First-principles data

[r²SCAN+U] monoclinic Tl2Cu3CrF12 [C2/m]: number of 6s electrons per thallium atom in filled states = 1.9, Tl 6s-band center vs. VBM (occupied states) = -2.33 eV, number of 6p electrons per thallium atom in filled states = 0.3, Tl 6p-band center vs. VBM (occupied states) = -3.03 eV, number of 3d electrons per copper atom in filled states = 9.1, Cu 3d-band center vs. VBM (occupied states) = -2.79 eV
[r²SCAN+rVV10] monoclinic C9H6O4Zn [P2_1/c]: dE_g/dP = -147 meV/GPa, calculated derivative of the band gap with respect to ln V = 2.19 eV, calculated change in the smallest direct energy gap per unit volumetric strain = 1.84 eV, modulus of hydrostatic compression = 14.9 GPa
[HSE06] tetragonal ordered Hg0.75Cd0.25S [I-42m], Hg self-interstitial (Hg_{i}) (remark: further charges may be stable): (2+/+) double donor level above the valence band = 0.81 eV, (2+/+) double donor level below the conduction band = 0.01 eV, (+/0) donor level above the valence band = 0.82 eV, donor ionization energy (+/0) = 0.00 eV
[r²SCAN+rVV10] rhombohedral C24H31BN9Tl [R3m]: enthalpy of formation = -0.06 eV atom⁻¹
[HSE12s] tetragonal ZrNb2N [P4/nmm]: lowest ω_opt(Γ) (< 0 if imaginary) = 86.06 cm^-1
[r2SCAN] Ti2TaPd8 [C2/m]: DOS(E_F) = 0.46 per eV per atom
[r2SCAN] orthorhombic BaSi6 [Cmcm]: C_abs/V of a small sphere in water (400–700 nm) = 7.2 μm²/μm³, C_abs/V of a small sphere in water (700–1350 nm) = 5.1 μm²/μm³
[r2SCAN] Al/Si(111) contact: interfacial energy γ = 0.90 J m-2